Simulation summary

Task: estimate the r²SCAN result for a neutral Zr-site vacancy in tetragonal ZrF₄ (at the Zr-rich extreme).
Answer: formation energy 22.83 eV